Computed values

formula; space group; functional; plasma frequency [eV]; rms Fermi velocity [×10⁵ m/s]; resistivity times mean free path [×10⁻¹⁶ Ω m²]; lowest plasma frequency [eV]; highest plasma frequency [eV]; resistivity times mean free path along best axis [×10⁻¹⁶ Ω m²]
La2Ni3RuSi4; #115; r²SCAN; 3.57; 4.44; 17.8; 1.57; 4.23; 12.7